Calculated properties

With DFT-HSE06, we obtain for MgBeAsN3 (space group Cc) a net moment of 0.00 μB/formula unit. Calculations on NaRh2NbO6 (space group Pnma) with DFT-r2SCAN yield a net moment of 0.00 μB/formula unit. Calculations on intermetallic UIr2Be2 (space group I4/mmm) with DFT-r2SCAN yield a net moment of 2.29 μB/formula unit. Calculations on intermetallic MnRhIr6 (space group Fmmm) with DFT-r2SCAN (remark: another spin order may be lower) yield a net moment of 2.99 μB/formula unit. Calculations on η-Hf3N2 (space group R-3m) with DFT-r2SCAN yield a net moment of 0.00 μB/formula unit. Calculations on the lanthanum gold sulfide LaAuS (space group Pnma) with DFT-PBE yield a net moment of 0.00 μB/formula unit. Calculations on the barium holmium tantalum oxide Ba2HoTaO6 (space group Fm-3m) with DFT-HSE06 (remark: other calculations of this phase find no net moment) yield a net moment of 4.0 μB/formula unit. With rev-vdW-DF2, we obtain for the platinum selenide PtSe4 (space group P2_1/c) a net moment of 0.00 μB/formula unit. Calculations on Ti13P2S27 (space group R3) with HSE06+D3 yield a net moment of 0.00 μB/formula unit. Calculations on Sc2TiPdPt4 (space group P4/mmm) with DFT-PBE yield a net moment of 0.00 μB/formula unit. With DFT-HSE06, we obtain for 2H-AgAlO2 a net moment of 0.00 μB/formula unit. Calculations on IrOsO4 (space group Pmmm) with DFT-r2SCAN yield a net moment of 0.00 μB/formula unit. Calculations on monoclinic CrCl3 with r2SCAN+D4 yield a net moment of 3.0 μB/formula unit. Calculations on the zirconium niobium molybdenum chloride Zr2NbMoCl2 (space group P4mm) with rev-vdW-DF2 yield a net moment of 0.00 μB/formula unit. With r2SCAN+rVV10, we obtain for Na2In2GeS6 (space group I-42d) a net moment of 0.00 μB/formula unit. Calculations on the niobium molybdenum germanide Nb2MoGe (space group P4_2/mmc) with DFT-r2SCAN yield a net moment of 0.00 μB/formula unit.